compound; symmetry; functional; undoped conductivity over relaxation time (900 K) [×10¹⁸ per Ω m s]
YIn3S6; P2_1/m; r2SCAN with spin–orbit coupling; 0.00040